{"formula": "MgAl4N4", "sg": "R-3m", "xc": "r2SCAN", "magnetic moment [μB/formula unit]": 0.00}
{"formula": "Ga3SiCN3", "sg": "P3m1", "xc": "r2SCAN+rVV10", "magnetic moment [μB per formula unit]": 0.00}
{"formula": "Zr3Os3BeSi2", "sg": "P-62m", "xc": "r2SCAN", "net moment per formula unit [μB]": 0.00}
{"formula": "rhombohedral ferric sulphate", "xc": "r2SCAN", "magnetic moment per formula unit [μB]": 0.00}
{"formula": "MnCo5Ga4", "sg": "P4/mmm", "xc": "BEEF-vdW", "total spin moment [μB per formula unit]": 4.80}
{"formula": "MgSnTeO6", "sg": "P-31c", "xc": "r2SCAN", "total magnetic moment [μB per formula unit]": 0.00}
{"formula": "layered perovskite distrontium ruthenate", "xc": "B3LYP", "remark": "in its own antiferromagnetic order", "net moment [μB per formula unit]": 0.00}
{"formula": "HfZrO2F4", "sg": "Imm2", "xc": "r2SCAN", "magnetic moment [μB/formula unit]": 0.00}
{"formula": "Sr2Mn2OTe2F2", "sg": "I4/mmm", "xc": "vdW-DF2", "magnetic moment [μB/formula unit]": 0.00}
{"formula": "alpha-chromium tetrafluoride", "sg": "P4_2/mnm", "xc": "r2SCAN+U+rVV10", "total magnetic moment [μB/formula unit]": 0.00}
{"formula": "Ac2CuO4", "sg": "P4/nmm", "xc": "r2SCAN", "net moment [μB per formula unit]": 0.00}
{"formula": "ZrRuSi", "sg": "P-62m", "xc": "r2SCAN", "magnetic moment per formula unit [μB]": 0.00}
{"formula": "AgGa2AsSe2", "sg": "I-4m2", "xc": "r2SCAN", "magnetic moment [μB per formula unit]": 0.00}
{"formula": "BaW24Al4B24As2", "sg": "P-42m", "xc": "r2SCAN", "net magnetic moment [μB/formula unit]": 0.00}
{"formula": "LiNi2H3", "sg": "P-3m1", "xc": "r2SCAN", "total spin moment [μB per formula unit]": 0.00}
{"formula": "TaNi5Zn2", "sg": "I4/mmm", "xc": "r2SCAN", "total magnetic moment per formula unit [μB]": 0.00}
{"formula": "RhNi2Co3", "sg": "P4/mmm", "xc": "WC", "remark": "another spin order may be lower", "net magnetic moment [μB per formula unit]": 7.13}
{"formula": "V3NF5", "sg": "Pmn21", "xc": "r2SCAN", "total magnetic moment [μB per formula unit]": 0.00}
{"formula": "Ca2Fe3Si4", "sg": "Cmcm", "xc": "r2SCAN", "remark": "the magnetic order is undecided", "net magnetic moment per formula unit [μB]": 6.58}
{"formula": "La2Co5Ni5", "sg": "Pmmm", "xc": "r2SCAN", "magnetic moment [μB/formula unit]": 9.88}
{"formula": "β-brass (CuZn)", "sg": "Pm-3m", "xc": "r2SCAN", "net moment [μB per formula unit]": 0.00}
{"formula": "In5ON4", "sg": "P-3m1", "xc": "r2SCAN", "net moment [μB/formula unit]": 0.00}
{"formula": "Y6NiBi2", "sg": "P-62m", "xc": "r2SCAN+rVV10", "net moment [μB per formula unit]": 4.40}
{"formula": "Fe6InGe", "sg": "P4/mmm", "xc": "HSE06", "remark": "doubtful: it relaxed to a cell whose proportions differ from the given one's by over 8%; another spin order may be lower", "total magnetic moment per formula unit [μB]": 17.12}
{"formula": "rankinite (tricalcium disilicate)", "xc": "r2SCAN", "total magnetic moment per formula unit [μB]": 0.00}
{"formula": "TiFeO3", "sg": "R3c", "xc": "r2SCAN", "remark": "other calculations of this phase find no net moment", "magnetic moment per formula unit [μB]": 4.0}
{"formula": "Zn2TeO5", "sg": "C2/c", "xc": "HSE06", "total magnetic moment [μB per formula unit]": 0.00}
{"formula": "LaPr(BO3)2", "sg": "P2_1/m", "xc": "HSE06", "remark": "4f moments left out", "magnetic moment [μB per formula unit]": 0.00}
{"formula": "Ba5Pa3O12", "sg": "P-62m", "xc": "r2SCAN", "remark": "the magnetic order is undecided", "magnetic moment [μB/formula unit]": 1.0}
{"formula": "iron(III) vanadate (FeVO4)", "sg": "Cmmm", "xc": "r2SCAN+U", "net magnetic moment [μB/formula unit]": 0.00}
{"formula": "NiSiP", "sg": "P213", "xc": "r2SCAN", "magnetic moment per formula unit [μB]": 0.00}
{"formula": "AlSi2ON3", "sg": "P6_3/m", "xc": "r2SCAN", "net magnetic moment per formula unit [μB]": 0.00}